At the DFT (LDA) level, antifluorite Ag2Te shows a unit cell volume of 275.4 Å³, a number of atoms in the cell of 12 and a volume per atom of 22.95 Å³. At the PET-OMAD-S (machine-learned potential) level, orthorhombic LiSrSb (space group Pnma) shows a unit cell volume (Z = 4) of 317.8 Å³. According to DFT-PBEsol, hexagonal V10Pb3Si3 (space group P-62m) has a unit-cell volume (Z = 1) of 243.5 Å³ and a volume per atom of 15.22 Å³. At the DFT-PBE level, cubic Al4PN3 (space group P-43m) shows a cell volume (8 atoms) of 102.7 Å³. At the DFT-PBE level, monoclinic ordered Hf0.5Ti0.5 (space group C2) shows a unit cell volume of 239.7 Å³ and a number of atoms in the cell of 12. According to r2SCAN+rVV10, Zn4SeS3 (space group P-43m) has a unit-cell volume of 160.7 Å³ and a number of atoms in the cell of 8. At the OFR2 level, tetragonal Cs2CdH4 (space group I4/mmm) shows a cell volume (Z = 2) of 274.7 Å³ and a volume per atom of 19.62 Å³. At the DFT-r2SCAN level, monoclinic Mo4Pd5Pt3 (space group C2) shows a cell volume V of 359.3 Å³ and a number of formula units Z of 2. At the DFT-r2SCAN level, TiNb2C3 (space group C2/m) shows a unit-cell volume (24 atoms) of 261.6 Å³ and a volume per atom of 10.90 Å³. According to PET-OMAD-S+D3(BJ) (machine-learned potential), monoclinic ordered Sn0.5Ge0.5S0.5Se1.5 (space group Cm) has a unit cell volume of 254.9 Å³ and a number of atoms in the cell of 12. According to DFT-HSE06, cubic PdAg7 (space group Fm-3m) has a unit cell volume (32 atoms) of 553.3 Å³. At the DFT-r2SCAN level, La12AgAl3 (space group P4/mmm) shows a unit cell volume (Z = 1) of 496.2 Å³. At the DFT-PBEsol level, tetragonal Ta2Zr5 (space group I4/mmm) shows a cell volume of 292.7 Å³, a number of atoms in the cell of 14 and a volume per atom of 20.90 Å³. At the DFT-r2SCAN level, rhombohedral Ni2PdPt3Sb6 (space group R-3) shows a volume of the unit cell (hexagonal axes) of 706.5 Å³ and a number of atoms in the cell of 36. According to DFT-r2SCAN, tetragonal Hf2PdAu3 (space group P4mm) has a unit cell volume of 107.5 Å³ and a number of atoms in the cell of 6. According to DFT-r2SCAN, rhombohedral ThW6S8 (space group R-3) has a unit-cell volume (hexagonal axes) of 827.6 Å³, a number of formula units Z of 3 and a volume per atom of 18.39 Å³. At the r2SCAN+rVV10 level, tetragonal In3Ga2As2Sb3 (space group I-4m2) shows a unit cell volume of 590.3 Å³ and a number of formula units Z of 2. According to DFT-PBE, KGdS2 (space group R-3m) has a conventional cell volume (hexagonal axes, Z = 3) of 322.0 Å³. According to DFT-PBEsol, tetragonal CdMnP (space group P4/nmm) has a unit cell volume of 87.94 Å³ and a number of atoms in the cell of 6. According to LDA+U, tetragonal K3VO8 (space group I-42m) has a unit-cell volume (Z = 2) of 310.6 Å³ and a volume per atom of 12.94 Å³. At the DFT-PBE level, hexagonal Lu5Sn3 (space group P63/mcm) shows a unit-cell volume (16 atoms) of 424.5 Å³. According to DFT-r2SCAN, tetragonal CsInO2 (space group I-42d) has a volume of the conventional unit cell (16 atoms) of 337.4 Å³. According to PBE+D3(BJ), monoclinic PtSSe (space group C2/m) has a cell volume V (12 atoms) of 222.0 Å³. According to BEEF-vdW, orthorhombic V4WOs (space group Cmmm) has a conventional cell volume of 166.5 Å³, a number of formula units Z of 2 and a volume per atom of 13.88 Å³.